DFT results

Formula; Space group; Method; Result
Na2CdIn; F-43m, no. 216; DFT (r2SCAN); "unit cell volume 384.5 Å³; number of atoms in the cell 16"
LaAgZn; P-6m2, no. 187; vdW-DF; "unit cell volume 75.83 Å³; number of formula units Z 1"
CsCr3O8; Pnma, no. 62; r²SCAN+U; "cell volume V 742.1 Å³; number of formula units Z 4; volume per atom 15.46 Å³"
Cs4CaF5; I4/m, no. 87; SevenNet-l3i5 (machine-learned potential); volume of the unit cell (20 atoms) 593.4 Å³
ordered Ta0.5Nb0.5P; Imm2, no. 44; DFT (PBEsol); "conventional cell volume 124.3 Å³; number of atoms in the cell 8; volume per atom 15.54 Å³"
Zn6TaV3O16; Cm; DFT (r2SCAN); "unit cell volume 590.0 Å³; number of formula units Z 2; volume per atom 11.35 Å³"
Cd5ZnP2As2; Cmmm, no. 65; PET-OMat-S (machine-learned potential); "unit-cell volume 501.3 Å³; number of formula units Z 2"
Rb2Pt2Ge; I4/mmm, no. 139; optB86b-vdW; "unit cell volume 273.7 Å³; number of atoms in the cell 10"
Lu6PdIn2; P-62m; DFT (r2SCAN); "volume of the conventional unit cell 233.8 Å³; number of atoms in the cell 9"
witherite (BaCO3); -; MACE-MPA-0 (a learned potential that was trained on PBE), at its own relaxed structure and not DFT's; "unit cell volume 318.4 Å³; number of atoms in the cell 20"
Ca10Ge16B6O51; Pba2; DFT (PBEsol); cell volume V (166 atoms) 1881 Å³
GaAl2InAs2PSb; Pm; WC; unit-cell volume (8 atoms) 199.8 Å³
Na3Co(NO2)6; R-3, no. 148; r²SCAN+U; "unit-cell volume (hexagonal axes, Z = 3) 777.5 Å³; volume per atom 11.78 Å³"
Mo2Mn2CuAl2B2; Cmmm; DFT (r2SCAN); "unit-cell volume 219.4 Å³; number of formula units Z 2; volume per atom 12.19 Å³"
Ag3Au4In; I4/mmm, no. 139; DFT (r2SCAN); "conventional cell volume 286.1 Å³; number of atoms in the cell 16"
B31 NiSi; -; DFT (PBE); "unit-cell volume 97.76 Å³; number of formula units Z 4; volume per atom 12.22 Å³"